First-principles data

Formula; Space group; Case; Theory; Remark; Result
hexagonal TlSb2; No. 191; -; TPSS; -; density of states within about 0.2 eV of the Fermi energy 0.496 states/eV per atom
BaCaAu2Ag2; P-3m1; at 8 GPa; DFT (r2SCAN); -; density of states within about 0.2 eV of the Fermi energy 0.298 states/eV per atom
tetragonal YFePdSi2; No. 119; (100)-oriented surface, d_slab = 5.9 Å; DFT (PBEsol); doubtful; "density of states within about 0.2 eV of the Fermi energy 0.866 states/eV per atom; spin polarisation near the Fermi level -25.18 %; highest spin moment of any atom 1.710 Bohr magnetons"
orthorhombic V6CrRu; No. 65; at 20 GPa; DFT (r2SCAN); -; density of states within about 0.2 eV of the Fermi energy 0.943 states/eV per atom